DFT results

We ran HSE06 on a Br dopant on an O site in amorphous Hf33.33O66.67 (site average) (remark: this method missed its lab check; a learned potential made the glass; only 1 of 6 sites gave a value) and found that its vertical transition level (0 → +1) relative to the valence band maximum is 3.69 eV, its unrelaxed charge transition level, energy below E_CBM, 0 → +1 in the 0 geometry is 1.92 eV, its vertical transition level (0 → -1) relative to the valence band maximum is 5.75 eV and its unrelaxed charge transition level, energy below E_CBM, 0 → -1 in the 0 geometry is -0.14 eV.
When interstitial Cu in amorphous Si4O5N2 (mean over sites) is calculated with HSE06 (remark: this method missed its lab check in oxides; a learned potential made the glass; HSE06 spreads holes too much in silica), the vertical transition level (-1 → 0) relative to the valence band maximum is 0.94 eV and the unrelaxed charge transition level, energy below E_CBM, -1 → 0 in the -1 geometry is 4.33 eV.
When H on O's site in amorphous Nb2O5 (mean over sites) is calculated with HSE06 (remark: this method missed its lab check; a learned potential made the glass; only 3 of 6 sites gave a value), the vertical transition level (-1 → 0) relative to the valence band maximum is 2.82 eV and the unrelaxed charge transition level, energy below E_CBM, -1 → 0 in the -1 geometry is 1.54 eV.
We ran HSE06 on a Si-on-N antisite defect in amorphous Si42.86N57.14 (site average) (remark: this method missed its lab check in oxides; a learned potential made the glass; only 2 of 6 sites gave a value) and found that its vertical transition level (+1 → +2) relative to the valence band maximum is 0.12 eV, its unrelaxed charge transition level, energy below E_CBM, +1 → +2 in the +1 geometry is 4.19 eV, its vertical transition level (+1 → 0) relative to the valence band maximum is 3.69 eV and its unrelaxed charge transition level, energy below E_CBM, +1 → 0 in the +1 geometry is 0.45 eV.
When Cl at an interstitial site in amorphous Sr20Ti20O60 (site average) is calculated with HSE06 (remark: this method missed its lab check; a learned potential made the glass), the vertical transition level (0 → -1) relative to the valence band maximum is 3.19 eV and the unrelaxed charge transition level, energy below E_CBM, 0 → -1 in the 0 geometry is 1.62 eV.
We ran HSE06 on a W dopant on a Ti site in amorphous Ti33.33O66.67 (site average) (remark: this method missed its lab check; a learned potential made the glass) and found that its vertical transition level (+1 → +2) relative to the valence band maximum is 2.51 eV, its unrelaxed charge transition level, energy below E_CBM, +1 → +2 in the +1 geometry is 1.72 eV, its vertical transition level (0 → +1) relative to the valence band maximum is 2.74 eV and its unrelaxed charge transition level, energy below E_CBM, 0 → +1 in the 0 geometry is 1.50 eV.
We ran HSE06 on a Nb dopant on an Al site in amorphous Hf12.5Al25O62.5 (site average) (remark: this method missed its lab check; a learned potential made the glass) and found that its vertical transition level (0 → +1) relative to the valence band maximum is 2.79 eV, its unrelaxed charge transition level, energy below E_CBM, 0 → +1 in the 0 geometry is 2.94 eV, its vertical transition level (-1 → 0) relative to the valence band maximum is 3.50 eV and its unrelaxed charge transition level, energy below E_CBM, -1 → 0 in the -1 geometry is 2.23 eV.
We ran HSE06 on a W dopant on an Al site in amorphous Mg14.29Al28.57O57.14 (site average) (remark: this method missed its lab check; a learned potential made the glass; only 3 of 6 sites gave a value; often inside a band) and found that its vertical transition level (0 → -1) relative to the valence band maximum is 5.47 eV and its unrelaxed charge transition level, energy below E_CBM, 0 → -1 in the 0 geometry is -0.33 eV.
We ran HSE06 on a Si-on-O antisite defect in amorphous Si40N40O20 (site average) (remark: this method missed its lab check in oxides; a learned potential made the glass) and found that its vertical transition level (0 → +1) relative to the valence band maximum is 0.80 eV, its unrelaxed charge transition level, energy below E_CBM, 0 → +1 in the 0 geometry is 3.97 eV, its vertical transition level (-1 → 0) relative to the valence band maximum is 1.62 eV, its unrelaxed charge transition level, energy below E_CBM, -1 → 0 in the -1 geometry is 3.05 eV, its vertical transition level (-1 → -2) relative to the valence band maximum is 4.63 eV and its unrelaxed charge transition level, energy below E_CBM, -1 → -2 in the -1 geometry is 0.03 eV.
When the N self-interstitial in amorphous Al42.86O42.86N14.29 (site average) is calculated with HSE06 (remark: this method missed its lab check in oxides; a learned potential made the glass), the vertical transition level (+1 → 0) relative to the valence band maximum is 3.57 eV, the unrelaxed charge transition level, energy below E_CBM, +1 → 0 in the +1 geometry is 1.00 eV, the vertical transition level (0 → +1) relative to the valence band maximum is 0.06 eV, the unrelaxed charge transition level, energy below E_CBM, 0 → +1 in the 0 geometry is 4.63 eV, the vertical transition level (0 → -1) relative to the valence band maximum is 3.97 eV and the unrelaxed charge transition level, energy below E_CBM, 0 → -1 in the 0 geometry is 0.60 eV.
We ran HSE06 on Co at an interstitial site in amorphous Si33.33O66.67 (site average) (remark: this method missed its lab check; a learned potential made the glass; HSE06 spreads holes too much in silica) and found that its vertical transition level (+2 → +1) relative to the valence band maximum is 3.46 eV, its unrelaxed charge transition level, energy below E_CBM, +2 → +1 in the +2 geometry is 4.03 eV, its vertical transition level (+1 → +2) relative to the valence band maximum is 1.33 eV, its unrelaxed charge transition level, energy below E_CBM, +1 → +2 in the +1 geometry is 6.16 eV, its vertical transition level (+1 → 0) relative to the valence band maximum is 7.12 eV and its unrelaxed charge transition level, energy below E_CBM, +1 → 0 in the +1 geometry is 0.37 eV.
We ran HSE06 on a Cu dopant on a Mg site in amorphous Ca10Mg10Si20O60 (site average) (remark: this method missed its lab check; a learned potential made the glass; HSE06 spreads holes too much in silica) and found that its vertical transition level (+1 → 0) relative to the valence band maximum is 1.45 eV, its unrelaxed charge transition level, energy below E_CBM, +1 → 0 in the +1 geometry is 4.25 eV, its vertical transition level (0 → -1) relative to the valence band maximum is 4.73 eV, its unrelaxed charge transition level, energy below E_CBM, 0 → -1 in the 0 geometry is 1.00 eV, its vertical transition level (-1 → 0) relative to the valence band maximum is 1.45 eV and its unrelaxed charge transition level, energy below E_CBM, -1 → 0 in the -1 geometry is 4.28 eV.
We ran HSE06 on holes trapped by the film itself in hydrogenated amorphous silicon, with 10% H (site average) (remark: this method missed its lab check in oxides; a learned potential made the glass) and found that its vertical transition level (+1 → 0) relative to the valence band maximum is 0.42 eV and its unrelaxed charge transition level, energy below E_CBM, +1 → 0 in the +1 geometry is 1.05 eV.
When H at an interstitial site in amorphous Zn20Sn20O60 (site average) is calculated with HSE06 (remark: this method missed its lab check; a learned potential made the glass; only 1 of 6 sites gave a value), the vertical transition level (-1 → 0) relative to the valence band maximum is 0.30 eV and the unrelaxed charge transition level, energy below E_CBM, -1 → 0 in the -1 geometry is 2.19 eV.
When interstitial C in amorphous La2O3 (mean over sites) is calculated with HSE06 (remark: this method missed its lab check; a learned potential made the glass; often inside a band), the vertical transition level (+2 → +3) relative to the valence band maximum is -0.07 eV and the unrelaxed charge transition level, energy below E_CBM, +2 → +3 in the +2 geometry is 4.86 eV.